DFT results

| Formula | Symmetry | Functional | Remark | Result |
|---|---|---|---|---|
| L12 TiPt3 | Pm-3m | DFT (r2SCAN) | - | magnetic moment 0.00 μB per formula unit |
| trigonal Au₂In₃ | P3̄m1, #164 | DFT (r2SCAN) | - | magnetic moment 0.00 μB per formula unit |
| C14H30CuN8O2S2 | P-1 | r2SCAN+rVV10 | - | total spin moment 1.00 μB/formula unit |
| tetragonal Fe₂PtPd | I4/mmm, #139 | r2SCAN+rVV10 | another spin order may be lower | net moment per formula unit 7.11 μB |
| InSeF | C2/m | r2SCAN+rVV10 | - | magnetic moment 0.00 μB/formula unit |
| orthorhombic PbCr₂O₄ | Ama2, #40 | DFT (r2SCAN) | another spin order may be lower | total magnetic moment per formula unit 5.99 μB |
| orthorhombic YbYI₅ | Cmcm, #63 | r2SCAN+rVV10 | the magnetic order is undecided | total spin moment per formula unit 0.08 μB |
| CuFeBr4 | I-4 | r2SCAN+U+rVV10 | - | magnetic moment per formula unit 0.00 μB |
| cubic Mg₃NF₃ | Pm3̄m, #221 | r2SCAN+rVV10 | - | M_tot 0.00 μB per formula unit |
| monoclinic LiGd₂S₃ | C2/c, #15 | r2SCAN+rVV10 | - | net moment 0.00 μB/formula unit |
| monoclinic Sn₈(CNTe)(SCN)₇F₈ | Cm, #8 | HSE06+D3 | - | total spin moment 0.00 μB per formula unit |
| LaYMgO4 | Cmcm | DFT (r2SCAN) | - | M_tot 0.00 μB per formula unit |
| trigonal Mg₂MnF₆ | P3̄1m, #162 | r2SCAN+U+rVV10 | the magnetic order is undecided | magnetic moment 0.00 μB per formula unit |
| monoclinic Li₄CoSn₂S₇ | C2, #5 | hybrid DFT (HSE06) | another spin order may be lower | magnetic moment per formula unit 3.00 μB |
| BaSrLaRuO6 | R3 | WC | another spin order may be lower | net moment per formula unit 3.0 μB |
| orthorhombic MgPtCu | Pnma, #62 | DFT (r2SCAN) | - | total magnetic moment 0.00 μB per formula unit |
| tetragonal MnFe₃Co | P4/mmm, #123 | DFT (r2SCAN) | the magnetic order is undecided | net magnetisation per formula unit 11.3 μB |
| rutile-type OsO₂ | - | DFT-LDA | - | total spin moment 0.00 μB per formula unit |
| In(NO3)(OH)F | C2/m | HSE06+D3 | - | magnetic moment per formula unit 0.00 μB |
| rhombohedral Co₃MnSe₂S₆ | R3̄, #148 | DFT (r2SCAN) | - | magnetic moment 8.00 μB/formula unit |
| rhombohedral YNb₃O₆ | R3̄c, #167 | DFT (r2SCAN) | - | total magnetic moment 0.00 μB per formula unit |
| Ti2PdCu2Zn2 | R-3m | DFT (PBEsol) | other calculations of this phase find no net moment | net moment per formula unit 1.03 μB |
| cubic Pr₂CoTiO₆ | Fm3̄m, #225 | DFT (PBEsol) | another spin order may be lower | net moment per formula unit 5.0 μB |
| Ba2NiF6 | I4/mmm | DFT (PBEsol) | other calculations of this phase find no net moment | net moment 2.00 μB/formula unit |
| tetragonal Mg₃Cd₄Pb₅ | P4/mmm, #123 | DFT (r2SCAN) | - | M_tot 0.00 μB per formula unit |
| rhombohedral RuCo₃Si₄ | R3, #146 | DFT (r2SCAN) | other calculations of this phase find no net moment | magnetic moment per formula unit 1.13 μB |
| CaNiAl4 | Cmcm | DFT (r2SCAN) | - | net magnetic moment 0.00 μB/formula unit |
| orthorhombic ThIrSb₃ | Pbcm, #57 | DFT (r2SCAN) | - | magnetic moment per formula unit 0.00 μB |
| KCu2P2S6 | C2/m | r2SCAN+rVV10 | - | net moment 0.00 μB/formula unit |
| MgCrIr4Ga2 | P4/mmm | DFT (r2SCAN) | - | total spin moment per formula unit 0.00 μB |
| NaFe4In5Mo6O32 | P1 | r2SCAN+U | - | magnetic moment 0.00 μB per formula unit |
| cubic Ir₇Pt | Fm3̄m, #225 | DFT (r2SCAN) | - | total magnetic moment 0.00 μB/formula unit |